{"formula": "SrSi7N10", "sg": "No. 7", "case": "at 600 K", "xc": "r²SCAN", "median mean free path of heat-carrying phonons [nm]": 2.1, "median phonon group velocity (heat-carrying modes) [km s⁻¹]": 2.2, "median relaxation time of heat-carrying phonons [ps]": 1.0}